First-principles data

L12 scandium trialuminide by r2SCAN -> ρ 3.07 g/cc, atomization energy per atom 4.18 eV atom⁻¹, total DOS at the Fermi energy 0.312 per eV per atom [experiment: density = 3.032 g/cm³ (X-ray density)]
Na2NiF5 (#15) by r2SCAN+U -> ρ 3.41 g/cc, energy relative to competing phases -3 meV/atom